Calculated properties

With DFT (r2SCAN), we obtain for CeZnAsO (space group P4/nmm) a DOS at the Fermi level of 0.066 per eV per atom. With r2SCAN+rVV10 shifted to the HSE06 gap, we obtain for PaNBr (space group R-3m) a n(E ⊥ c) at 589 nm of 1.38 and a n<sub>c</sub>(589 nm) of 0.85. With hybrid DFT (HSE06), we obtain for the (001) surface of Ba2GdCl7 (space group P21/c) (ending in Cl over Ba, Cl and Cl, from the bulk band edges) a surface electron affinity χ of 1.51 eV. Calculations on Sr<sub>2</sub>CoMnO<sub>6</sub> (space group I4/mmm) with r2SCAN+U yield a calculated band-gap energy of 0.00 eV. With hybrid DFT (HSE06), we obtain for the (10-1) facet of Mg<sub>3</sub>Hf<sub>2</sub>ZrN<sub>6</sub> (space group C2/m) (Mg<sub>3</sub>Hf<sub>2</sub>ZrN<sub>6</sub> termination above Mg<sub>3</sub>Hf<sub>2</sub>ZrN<sub>6</sub>, from the bulk band edges) a surface electron affinity χ of 2.58 eV. With DFT (r2SCAN), we obtain for Ba<sub>3</sub>CaAu (space group Pm-3m) a shear modulus G of 8.7 GPa, a Young's modulus E of 22.2 GPa, a Poisson ratio of 0.28, a crystal density of 4.00 g/cm^3, a bulk modulus under hydrostatic loading of 16.8 GPa and an elastic anisotropy index Aᵁ of 0.06. With DFT (r2SCAN), we obtain for Na<sub>2</sub>MnSnI<sub>6</sub> (space group R3) a lowest zone-center optical phonon frequency (negative if imaginary) of 39.04 cm-1. With PET-OMat-S (machine-learned potential), we obtain for PbHg<sub>3</sub>Te<sub>4</sub> (space group Amm2) (remark: without LO-TO splitting) an ω<sub>max</sub>(Γ) of 115 cm-1. Calculations on TeSe<sub>3</sub>O (space group P1) with r2SCAN+rVV10 and r2SCAN (remark: signs depend on the cell's orientation) yield a piezoelectric coefficient d<sub>21</sub> of -36.2 pC/N, a piezoelectric coefficient d<sub>22</sub> of 31.7 pC/N, a piezoelectric coefficient d<sub>23</sub> of 30.1 pC/N, a piezoelectric coefficient d<sub>24</sub> of 42.1 pC/N, a piezoelectric coefficient d<sub>25</sub> of -13.7 pC/N and a piezoelectric coefficient d<sub>26</sub> of 40.5 pC/N. Calculations on Ca<sub>2</sub>NpPuP<sub>4</sub> (space group P2/m) with DFT (r2SCAN) yield an abs(m<sub>spin</sub>) on Np (SOC) of 2.84 μ_B, an abs(m<sub>spin</sub>) on Pu (SOC) of 4.02 μ_B and an abs(m<sub>spin</sub>) on P (SOC) of 0.12 μ_B. Calculations on Ti3CuAl3Ge2 (space group P-62m) with DFT (r2SCAN) yield a size of the Cu NMR quadrupolar coupling C<sub>Q</sub> of 4.90 MHz, a highest zero-field quadrupole resonance frequency of the Cu nuclei of 2.45 MHz, an EFG tensor eigenvalue V<sub>zz</sub> for Al of -0.94 ×10²¹ V/m², an asymmetry parameter of the electric field gradient at Al of 0.60, a size of the Al NMR quadrupolar coupling C<sub>Q</sub> of 3.33 MHz and a highest zero-field quadrupole resonance frequency of the Al nuclei of 0.942 MHz. With DFT (r2SCAN), we obtain for the 119Sn Mössbauer spectrum of Ag<sub>5</sub>Au<sub>4</sub>Sn (space group P-1) a Sn isomer shift δ (vs. CaSnO<sub>3</sub> or SnO<sub>2</sub>) of 2.10 mm/s, a Sn quadrupole splitting of -0.26 mm/s, an EFG tensor eigenvalue V<sub>zz</sub> for Sn of 2.93 ×10²¹ V/m² and an asymmetry parameter of the electric field gradient at Sn of 0.70. Calculations on TaOF2 (space group P4/mmm) with SCAN+rVV10 (remark: doubtful: it includes the strain energy of another functional's geometry) yield a ΔH<sub>f</sub> of -2.93 eV atom⁻¹. Calculations on NbFe<sub>4</sub>P<sub>2</sub> (space group P4<sub>2</sub>/mnm) with DFT (r2SCAN) yield a NN Fe–P separation of 2.25 angstrom and a NN Nb–P separation of 2.74 angstrom. With BLYP, we obtain for Ni<sub>5</sub>Cu (space group P-6m2) a D(E) averaged from about 0.2 eV below to about 0.2 eV above E<sub>F</sub> of 1.646 states/eV per atom, a spin polarization near the Fermi level of -78.64 % and a largest on-site spin moment of 0.643 μ_B. With DFT (r2SCAN), we obtain for LaAlGe (lanthanum aluminum germanide) (space group I4<sub>1</sub>md) a number of electrons in occupied 4s states per Ge atom of 1.2, a band center ε_4s − E<sub>F</sub> of occupied Ge states of -9.47 eV, a number of electrons in occupied 4p states per Ge atom of 3.0 and a band center ε_4p − E<sub>F</sub> of occupied Ge states of -3.15 eV. With hybrid DFT (HSE06), we obtain for the point defect Ta<sub>i</sub> in cubic scandium sesquioxide a transition level ε(5+/4+) measured from the VBM of 2.65 eV, a transition level ε(5+/4+) measured down from the CBM of 3.07 eV, a transition level ε(4+/3+) measured from the VBM of 3.26 eV, a transition level ε(4+/3+) measured down from the CBM of 2.45 eV, a transition level ε(3+/2+) measured from the VBM of 3.48 eV and a transition level ε(3+/2+) measured down from the CBM of 2.24 eV. Calculations on Mg<sub>3</sub>Zn<sub>3</sub>S<sub>2</sub>Se<sub>4</sub> (space group Cm) (+1% uniaxial strain parallel to [010]) with hybrid DFT (HSE06) yield a calculated direct band gap of 3.039 eV, an E<sub>strain</sub> of 0.473 meV/atom and a σ (uniaxial, tension positive) of 0.641 GPa. With DFT (r2SCAN), we obtain for ZrSnSb (space group Fddd) a N(E<sub>F</sub>) with SOC of 0.48 per eV per atom. With DFT (r2SCAN), we obtain for Au<sub>2</sub>PbGa<sub>2</sub> (space group P6<sub>3</sub>/mmc) an elastic stiffness constant C<sub>11</sub> of 95.60 GPa, an elastic stiffness constant C<sub>12</sub> of 66.97 GPa, an elastic stiffness constant C<sub>13</sub> of 61.59 GPa, an elastic stiffness constant C<sub>33</sub> of 101.7 GPa and an elastic stiffness constant C<sub>44</sub> of 15.17 GPa. With DFT-PBEsol, we obtain for Mg<sub>2</sub>HgN<sub>2</sub> (space group C2/m) a ΔH<sub>f</sub> of -0.28 eV atom⁻¹. Calculations on MgPd<sub>2</sub>As (space group Fm-3m) with DFT (LDA) yield a lowest zone-center optical phonon frequency (negative if imaginary) of 96.66 cm-1. With DFT (r2SCAN), we obtain for In2Sc3N5 (space group C2/m) a lowest zone-center optical phonon frequency (negative if imaginary) of 131.0 cm-1. Calculations on CaMg<sub>5</sub>Ga<sub>2</sub> (space group Immm) with DFT (r2SCAN) yield a size of the Ga NMR quadrupolar coupling C<sub>Q</sub> of 8.85 MHz and a highest zero-field quadrupole resonance frequency of the Ga nuclei of 4.57 MHz. With DFT (r2SCAN), we obtain for the (101) facet of Sr<sub>3</sub>AlHO<sub>4</sub> (space group I4/mcm) (a half-occupied layer of HO<sub>2</sub> termination above Sr, O, SrAl, O, Sr, HO<sub>2</sub> and Sr) a Δz of surface O (positive away from the slab center) of -0.45 angstrom and a Δz of surface H (positive away from the slab center) of -0.10 angstrom. With hybrid DFT (HSE06), we obtain for In2AsN (space group P4/mmm) (at 4 GPa) (remark: without LO-TO splitting) an ω<sub>max</sub>(Γ) of 275 cm-1. Calculations on HfZrB<sub>4</sub> (space group Pmmm) with DFT (r2SCAN) yield an elastic stiffness constant C<sub>44</sub> of 263 GPa, an elastic stiffness constant C<sub>55</sub> of 271 GPa and an elastic stiffness constant C<sub>66</sub> of 263 GPa. With r2SCAN+rVV10, we obtain for RbErZnS<sub>3</sub> (space group Cmcm) (remark: 4f levels left out) a calculated lowest direct bandgap of 3.13 eV. Calculations on InTa<sub>3</sub>O<sub>9</sub> (space group P2<sub>1</sub>/m) with DFT (r2SCAN) yield an elastic stiffness constant C<sub>11</sub> of 253 GPa, an elastic stiffness constant C<sub>12</sub> of 54.0 GPa, an elastic stiffness constant C<sub>13</sub> of 85.9 GPa, an elastic stiffness constant C<sub>22</sub> of 408 GPa, an elastic stiffness constant C<sub>23</sub> of 15.4 GPa and an elastic stiffness constant C<sub>33</sub> of 212 GPa. Calculations on GaAl<sub>3</sub>AsSb<sub>3</sub> (space group Amm2) (under 2 GPa) with rev-vdW-DF2 yield an atomic volume of 27.5 Å³/atom. Calculations on Sc<sub>5</sub>NiPd<sub>2</sub> (space group Pbam) with DFT (r2SCAN) yield a worst-axis resistivity scaling figure of merit ρ<sub>0</sub> × λ of 31.3 ×10⁻¹⁶ Ω m². Calculations on the (010) facet of Na<sub>6</sub>ZnSn<sub>2</sub> (space group C2/m) (Na<sub>6</sub>ZnSn<sub>2</sub> termination above Na<sub>6</sub>ZnSn<sub>2</sub>) with DFT (r2SCAN) yield a surface energy of 0.42 J m-2.